First-principles data

At the DD-r2SCANH with spin-orbit coupling level, LiVMoO6 (R3) shows a difference between the lowest direct and fundamental band gaps (E_dir − E_g) in DD-r2SCANH of 0.19 eV.